formula	symmetry	theory	band gap by r2SCAN with spin-orbit coupling [eV]
monoclinic Ga₂AlTe₃	C2/m	r2SCAN with spin-orbit coupling	1.52